Computed values

ZrCo₆Si₆ (P6/mmm) by DFT (PBEsol) => conventional cell volume (Z = 1) 153.2 Å³